Simulation summary

Ca2Ni3GaGe4 (P-4m2) | DFT (r2SCAN) | intensity reflection coefficient at 450 nm: 39 % | intensity reflection coefficient at 550 nm: 48 % | intensity reflection coefficient at 633 nm: 49 % | intensity reflection coefficient at 650 nm: 49 %
Zr2ON2 (P1) | DFT (r2SCAN) | formation energy: -2.40 eV per atom
NaAlSiO4 (P213), electrons | HSE06 with spin–orbit coupling | (S²σ/τ)_max at T = 300 K: 3.0 ×10¹⁰ W/(m K² s) | (S²σ/τ)_max at T = 600 K: 8.3 ×10¹⁰ W/(m K² s) | (S²σ/τ)_max at T = 900 K: 16 ×10¹⁰ W/(m K² s)
LaPtAl2Ge (I4mm) | DFT (r2SCAN) | intensity reflection coefficient at 450 nm: 51 % | intensity reflection coefficient at 550 nm: 53 % | intensity reflection coefficient at 633 nm: 53 % | intensity reflection coefficient at 650 nm: 53 %
AmAt2·2H2O (C2/c) | DFT (r2SCAN) | hole effective mass m_h* at 3° from [001]: 35 mₑ
Au2Hg2Sc2TeS5 (P1) | vdW-DF-cx | computed electronic band gap: 1.54 eV
CuAg8 (C2/m) | DFT (r2SCAN) | product of resistivity and electron mean free path along the least favourable axis: 9.47 ×10⁻¹⁶ Ω m²
CrRu2Ga2 (I4/mmm) | mBEEF | magnetic moment per atom: 0.43 Bohr magnetons per atom
BaZn(SeO4)2 (R-3), negative charge carriers (e⁻) | r²SCAN with spin–orbit coupling | (S²σ/τ)_max at T = 300 K: 2.9 ×10¹⁰ W/(m K² s) | (S²σ/τ)_max at T = 600 K: 7.9 ×10¹⁰ W/(m K² s) | (S²σ/τ)_max at T = 900 K: 14 ×10¹⁰ W/(m K² s)
AgBi4Te7 (P-3m1) | r²SCAN+rVV10 | interband contribution to ε_2 at 0.5 eV: 44 | interband contribution to ε_2 at 0.75 eV: 15 | interband contribution to ε_2 at 1 eV: 7.5 | interband contribution to ε_2 at 1.25 eV: 5.8 | interband contribution to ε_2 at 1.5 eV: 14 | interband contribution to ε_2 at 2 eV: 49
Mg2Cd3TeS4 (I-4m2), holes | r²SCAN with spin–orbit coupling | Seebeck coefficient S at T = 600 K and doping concentration 1e+18 cm⁻³: 687 uV/K | Seebeck coefficient S at T = 600 K and doping concentration 1e+19 cm⁻³: 489 uV/K | Seebeck coefficient S at T = 600 K and doping concentration 1e+20 cm⁻³: 293 uV/K | Seebeck coefficient S at T = 600 K and doping concentration 1e+21 cm⁻³: 95 uV/K
Ba4Pd4Li3CuZn4 (R3m) | DFT (PBEsol) | volume: 23.1 Å³ per atom